Simulation summary

Ba3GaSb in C2/m by DFT-r2SCAN → ⟨μ_spin(Ga)⟩ within atomic spheres 0.08 μ_B